r2SCAN + spin-orbit coupling predicts that electrons as charge carriers in orthorhombic CaAgAsO₄ (Cmcm, #63) has a S (300 K, doping 1e+18 cm⁻³) of -373 uV/K, a S (300 K, doping 1e+19 cm⁻³) of -185 uV/K and a S (300 K, doping 1e+20 cm⁻³) of -55 uV/K. HSE06 + spin-orbit coupling predicts that electrons as charge carriers in cubic calcium palladium titanium oxide CaPd₃Ti₄O₁₂ (Im3̄, #204) has a S (300 K, doping 1e+18 cm⁻³) of -657 uV/K, a S (300 K, doping 1e+19 cm⁻³) of -462 uV/K, a S (300 K, doping 1e+20 cm⁻³) of -282 uV/K and a S (300 K, doping 1e+21 cm⁻³) of -137 uV/K. HSE06 + spin-orbit coupling predicts that positive charge carriers (holes) in tetragonal LaCuOS (P4/nmm, #129) has a S (300 K, doping 1e+18 cm⁻³) of 589 uV/K, a S (300 K, doping 1e+19 cm⁻³) of 392 uV/K, a S (300 K, doping 1e+20 cm⁻³) of 205 uV/K and a S (300 K, doping 1e+21 cm⁻³) of 59 uV/K. r2SCAN + spin-orbit coupling gives positive charge carriers (holes) in tetragonal Hf₂ZrNi₄Bi₄ intermetallic (I4̄2m, #121) (remark: The undoped crystal's own electrons and holes change the coefficient by 10 μV/K or more up to 10¹⁸ per cm³ at 600 K and up to 10²⁰ at 900 K, and the second set's often at heavier doping and lower temperature too. Those values, of which some even have their sign reversed, hang on the gap, and on giving electrons and holes the same relaxation time. HSE06 gives these bands a gap of 0.63 eV) a S (300 K, doping 1e+18 cm⁻³) of 561 uV/K, a S (300 K, doping 1e+19 cm⁻³) of 364 uV/K, a S (300 K, doping 1e+20 cm⁻³) of 183 uV/K and a S (300 K, doping 1e+21 cm⁻³) of 69 uV/K. HSE06 + spin-orbit coupling predicts that positive charge carriers (holes) in beta′-MoO₃ has a S (300 K, doping 1e+18 cm⁻³) of 718 uV/K, a S (300 K, doping 1e+19 cm⁻³) of 520 uV/K, a S (300 K, doping 1e+20 cm⁻³) of 321 uV/K and a S (300 K, doping 1e+21 cm⁻³) of 122 uV/K. HSE06 + spin-orbit coupling gives electrons as charge carriers in rhombohedral ZnAl₄As₄Se (R3m, #160) a S (300 K, doping 1e+18 cm⁻³) of -469 uV/K, a S (300 K, doping 1e+19 cm⁻³) of -275 uV/K, a S (300 K, doping 1e+20 cm⁻³) of -108 uV/K and a S (300 K, doping 1e+21 cm⁻³) of -22 uV/K. r2SCAN + spin-orbit coupling gives positive charge carriers (holes) in cubic barium iridium phosphide BaIrP (P2₁3, #198) (remark: The undoped crystal's own electrons and holes change the coefficient by 10 μV/K or more up to 10²¹ per cm³ at 300 K, up to 10²¹ at 600 K and up to 10²¹ at 900 K, and the second set's often at heavier doping and lower temperature too. Those values, of which some even have their sign reversed, hang on the overlap, and on giving electrons and holes the same relaxation time. r2SCAN can close a real gap. HSE06 gives these bands no gap) a S (300 K, doping 1e+18 cm⁻³) of -1 uV/K, a S (300 K, doping 1e+19 cm⁻³) of -1 uV/K, a S (300 K, doping 1e+20 cm⁻³) of -1 uV/K and a S (300 K, doping 1e+21 cm⁻³) of 2 uV/K. HSE06 + spin-orbit coupling gives electrons as charge carriers in rhombohedral Bi₂Te₃ (R3̄m, #166) a S (300 K, doping 1e+18 cm⁻³) of -76 uV/K, a S (300 K, doping 1e+19 cm⁻³) of -182 uV/K and a S (300 K, doping 1e+20 cm⁻³) of -47 uV/K.